- beta-gallium oxide, chlorine–sulfur defect pair (Cl_O–S_O): r2SCAN (remark: Cl_O–S_O(+5) may not be converged) metastable (5+/4+) CTL above the VBM 0.43 eV
- VCoCs2Se4 (space group Fddd, no. 70): r2SCAN+rVV10 cell volume per atom 32 Å^3/atom
- a-Zn0.6In0.4Ox: r2SCAN+rVV10 (remark: a learned potential made the glass; this method failed its lab check; its conductivities tend to be low) thermal conductivity at 100 K from Allen-Feldman theory 0.458 W/(m·K), thermal conductivity at 150 K from Allen-Feldman theory 0.585 W/(m·K), thermal conductivity at 200 K from Allen-Feldman theory 0.670 W/(m·K), thermal conductivity at 250 K from Allen-Feldman theory 0.727 W/(m·K), thermal conductivity at 400 K from Allen-Feldman theory 0.812 W/(m·K), thermal conductivity at 500 K from Allen-Feldman theory 0.837 W/(m·K)
- Cu2Sr3O6 (space group I4/mmm, no. 139): r2SCAN Weiss temperature -260 K
- potassium hydride (KH) (space group Fm-3m, no. 225), barium substituting for potassium (Ba_K): r2SCAN with HSE06 band edges (remark: further charges may be stable) unpaired electron count at charge +1 0.00, unpaired electron count at charge 0 1
- SnH3Br (space group Cmc2_1, no. 36): rVV10 ΔH_f -0.1 eV per atom
- Ni4BP (space group C2/c, no. 15): r2SCAN B-site V_zz 0.82 ×10²¹ V/m², η_Q(B) 0.29, absolute value of the nuclear quadrupole coupling constant of boron 0.805 MHz, highest B NQR frequency 0.408 MHz, P-site V_zz 3.86 ×10²¹ V/m², η_Q(P) 0.44
- a-Mg0.7Y0.3O1.15/4H-SiC interface: r2SCAN with hybrid band edges (remark: a learned potential made the glass) valence band offset E_v(4H-SiC) − E_v(Mg0.7Y0.3O1.15) 2.642 eV
- ML SnS2 on a Sc(0001) electrode: r2SCAN+rVV10 with HSE06 band edges (remark: the sheet didn't stay whole; this method failed a lab check: a barrier's change between two contacts, against spectra) barrier height Φ_Bn 1.03 eV, barrier height Φ_Bp 1.43 eV
- Sc2NS (space group R-3m): SCAN calculated band-gap energy 0.0 eV
- Y2Ni3Sn5 (space group Cmc21), 119Sn Mössbauer spectrum: r2SCAN average isomer shift relative to CaSnO3 or SnO2 1.89 mm/s
- MgHfO3 (space group R-3): r2SCAN cell volume per atom 11 Å^3/atom
- Ni9Fe2W (space group P4/mmm, no. 123): r2SCAN resistivity × MFP, worst axis 152 ×10⁻¹⁶ Ω m²
- IrCo2PtSi4 (space group Pmmm): PET-OMat-S (machine-learned potential) lowest zone-center optical phonon frequency (negative if imaginary) -119.0 cm⁻¹
- Al5As3Se3 (space group Pmm2), at 2 GPa: r2SCAN cell volume per atom 23 Å^3/atom
- zinc telluride (ZnTe): PBEsol (remark: doubtful) one-third of the trace of the high-frequency dielectric tensor 9.079, directionally averaged long-wavelength refractive index 3.013; vs experiment: electronic permittivity 7.3 (zincblende), refractive index 3.1 (300 K, near band gap, long-wavelength side)